Computed values

formula  space group  functional  remark  optical absorption edge at 1 μm⁻¹ (direct transitions only) [eV]  computed absorption onset relative to the band gap [eV]  optical absorption edge at 10 μm⁻¹ (direct transitions only) [eV]  direct absorption coefficient at 589 nm [per μm]  ideal solar cell efficiency η (thickness L = 0.5 μm, direct absorption) [%]
monoclinic Li2In(HPO4)(PO4)  P2_1, #4  r2SCAN shifted to the HSE06 gap  -  6.92  0.78  7.36  0.00  0.0
Cs6OBr4  R-3c  r2SCAN+rVV10 shifted to the HSE06 gap  -  3.54  0.39  4.33  0.00  1.7
monoclinic SrCa2PbCl8  P2/m, #10  r2SCAN+rVV10 shifted to the HSE06 gap  -  5.53  0.14  5.59  0.00  0.0
monoclinic Rb2NdYS4  P2/m, #10  r2SCAN+rVV10 shifted to the HSE06 gap  4f levels left out  3.62  0.46  3.79  0.00  1.0